Calculated properties

## Li9Sn4 (#194)
PET-MAD-S 1.6 (machine-learned potential) results
volume of the unit cell: 492.0 Å³
number of atoms in the cell: 26

## BaSr2MoSe6 (#1)
r2SCAN meta-GGA results
volume of the unit cell: 1169 Å³
number of formula units Z: 4

## BeZn2Se3 (Imm2)
DFT (PBEsol) results
volume of the unit cell (12 atoms): 245.2 Å³
volume per atom: 20.44 Å³

## LaF3 (#194)
HSE06 hybrid DFT results
volume of the unit cell: 109.9 Å³
number of atoms in the cell: 8
volume per atom: 13.74 Å³

## HfPdAgAl (#216)
PET-OMAD-S (machine-learned potential) results
volume of the unit cell (Z = 4): 265.6 Å³

## LiBe2NbO4 (#194)
r2SCAN meta-GGA results
volume of the unit cell (16 atoms): 133.6 Å³
volume per atom: 8.350 Å³

## Ir3AgCu4 (#25)
SevenNet-l3i5 (machine-learned potential) results
volume of the unit cell: 110.9 Å³
number of formula units Z: 1

## CoPd (#187)
PET-OMat-S (machine-learned potential) results
volume of the unit cell: 26.74 Å³
number of formula units Z: 1

## Hf2(BO4)(PO4) (#82)
r2SCAN meta-GGA results
volume of the unit cell: 217.7 Å³
number of atoms in the cell: 24

## ZrSeS (#156)
HSE06 hybrid DFT results
volume of the unit cell (Z = 1): 81.15 Å³

## PtPdGe2 (#26)
DFT (PBEsol) results
volume of the unit cell: 127.8 Å³
number of formula units Z: 2

## Sb4S3Te3 (C2/m)
PBE+D3(BJ) results
volume of the unit cell (20 atoms): 564.5 Å³

## KNb2O4 (#59)
r2SCAN meta-GGA results
volume of the unit cell: 407.1 Å³
number of atoms in the cell: 28
volume per atom: 14.54 Å³

## NiPt3Al8 (#221)
EAM (force field) results
volume of the unit cell: 201.0 Å³
number of atoms in the cell: 12

## Zr2Ti2As4TeSe3 (#5)
PET-OMAD-S (machine-learned potential) results
volume of the unit cell: 464.6 Å³
number of atoms in the cell: 24

## CaBeS4 (#14)
PET-MAD-S 1.6 (machine-learned potential) results
volume of the unit cell: 224.0 Å³
number of formula units Z: 2
volume per atom: 18.67 Å³

## Sc2Pt9Ga (P4/mmm)
r2SCAN meta-GGA results
volume of the unit cell (Z = 1): 185.6 Å³

## Sr4SnAs (#63)
r2SCAN meta-GGA results
volume of the unit cell: 859.9 Å³
number of atoms in the cell: 24

## SrFeAl2 (P21/m)
HSE06 hybrid DFT results
volume of the unit cell: 183.5 Å³
number of formula units Z: 2

## ZrPd2Al (#194)
PET-OMAD-S (machine-learned potential) results
volume of the unit cell (Z = 2): 133.9 Å³
volume per atom: 16.74 Å³

## CaSc3CO3 (#123)
r2SCAN meta-GGA results
volume of the unit cell (Z = 1): 96.80 Å³

## Cu5O2(AsO4)2 (P-1)
HSE06 hybrid DFT results
volume of the unit cell: 201.8 Å³
number of atoms in the cell: 17

## ScAlO3 (#161)
DFT (PBE) results
volume of the unit cell (hexagonal axes): 302.5 Å³
number of formula units Z: 6
volume per atom: 10.08 Å³

## HgZn5Se6 (Pm)
Stillinger-Weber (force field) results
volume of the unit cell: 283.1 Å³
number of formula units Z: 1
volume per atom: 23.59 Å³